Calculated properties

At the r2SCAN meta-GGA level, orthorhombic Zr2Ir3Al9 (space group Cmcm) shows a unit cell volume (56 atoms) of 882.6 Å³ and a volume per atom of 15.76 Å³.
At the r2SCAN meta-GGA level, hexagonal TiAg2 (space group P6/mmm) shows a unit cell volume of 50.80 Å³ and a number of formula units Z of 1.
At the MACE-MPA-0 (machine-learned potential) level, monoclinic In2O3 (space group C2/m) shows a unit cell volume of 382.3 Å³ and a number of formula units Z of 6.
At the HSE12s level, rhombohedral SrCaPI (space group R3m) shows a unit cell volume (hexagonal axes, 12 atoms) of 387.4 Å³.
At the r2SCAN meta-GGA level, trigonal BiCdTeI3 (space group P3m1) shows a unit cell volume (Z = 1) of 237.5 Å³.
According to DFT (PBE), hexagonal GaAs (space group P63/mmc) has a unit cell volume (Z = 2) of 79.20 Å³.
At the DFT (PBE) level, orthorhombic Y2Sc3In2N7 (space group Imm2) shows a unit cell volume of 361.8 Å³ and a number of atoms in the cell of 28.
According to HSE06 hybrid DFT, cubic CoIr2Te4 (space group Fd-3m) has a unit cell volume of 1394 Å³ and a number of atoms in the cell of 56.
At the DFT (PBE) level, tetragonal Pb2ZrSnO6 (space group P4mm) shows a unit cell volume of 144.9 Å³ and a number of atoms in the cell of 10.
At the GFN1-xTB (tight binding) level, Si2SnGe (space group P31m) shows a unit cell volume of 297.6 Å³ and a number of atoms in the cell of 12.
At the HSE06+D3 level, monoclinic SiSSe (space group P21/c) shows a unit cell volume of 314.8 Å³ and a number of atoms in the cell of 12.
At the rVV10 level, mackinawite (FeS) shows a unit cell volume of 65.55 Å³ and a number of atoms in the cell of 4.
According to DFT (PBEsol), rhombohedral CdSi2 (space group R-3m) has a unit cell volume (hexagonal axes, 18 atoms) of 352.4 Å³.
According to HSE06 hybrid DFT, wurtzite-derived Zn2SbN3 (space group Cmc21) has a unit cell volume (24 atoms) of 310.6 Å³.
At the r2SCAN meta-GGA level, rhombohedral CrNiF6 (space group R-3) shows a unit cell volume (hexagonal axes) of 273.7 Å³ and a number of formula units Z of 3.
At the DFT (PBE) level, ilmenite-type MgGeO3 (space group R-3) shows a unit cell volume (hexagonal axes) of 303.1 Å³ and a number of atoms in the cell of 30.
According to r2SCAN meta-GGA, orthorhombic LaNi4Rh (space group Cmmm) has a unit cell volume (12 atoms) of 176.2 Å³ and a volume per atom of 14.68 Å³.
At the SevenNet-l3i5 (machine-learned potential) level, hexagonal SnSiO4 (space group P63mc) shows a unit cell volume of 273.1 Å³, a number of formula units Z of 2 and a volume per atom of 22.76 Å³.
At the HSE06 hybrid DFT level, tetragonal CaLiSn (space group I4/mmm) shows a unit cell volume of 313.5 Å³ and a number of formula units Z of 4.
According to PET-OMAD-S (machine-learned potential), tetragonal KTlSe2 (space group I4/mcm) has a unit cell volume (Z = 4) of 453.6 Å³.
At the PET-OMAD-S (machine-learned potential) level, rhombohedral V6W (space group R-3) shows a unit cell volume (hexagonal axes) of 280.8 Å³ and a number of atoms in the cell of 21.
According to DFT (PBEsol), trigonal Au3Bi2 (space group P-3m1) has a unit cell volume (5 atoms) of 118.1 Å³.
At the DFT (PBEsol) level, tetragonal BaCaMoWO8 (space group I-4) shows a unit cell volume of 351.9 Å³ and a number of formula units Z of 2.
According to r2SCAN meta-GGA, ScNiBiO (space group P4/nmm) has a unit cell volume (Z = 2) of 137.5 Å³.
According to r2SCAN meta-GGA, cubic NaCaAlH6 (space group F-43m) has a unit cell volume (36 atoms) of 364.0 Å³.
According to DFT (PBEsol), rhombohedral In7N2P2Sb3 (space group R3m) has a unit cell volume (hexagonal axes) of 1086 Å³ and a number of formula units Z of 3.
At the SevenNet-0 (machine-learned potential) level, LaAuOS (space group Cmme) shows a unit cell volume (16 atoms) of 313.5 Å³.
According to MACE-MPA-0 (machine-learned potential), rhombohedral LuGaO3 (space group R32) has a unit cell volume (hexagonal axes) of 354.5 Å³, a number of atoms in the cell of 30 and a volume per atom of 11.82 Å³.
At the DFT (PBEsol) level, trigonal In6N3PAs2 (space group P31m) shows a unit cell volume of 250.5 Å³, a number of formula units Z of 1 and a volume per atom of 20.88 Å³.
At the SCAN level, Sr3PbTi2O9 (space group P-3m1) shows a unit cell volume (Z = 1) of 194.8 Å³.
At the r2SCAN meta-GGA level, monoclinic U2Mo3Si4 (space group P21/c) shows a unit cell volume of 303.7 Å³, a number of atoms in the cell of 18 and a volume per atom of 16.87 Å³.
At the r2SCAN+U level, monoclinic FeTaO4 (space group P2/c) shows a unit cell volume of 148.7 Å³ and a number of atoms in the cell of 12.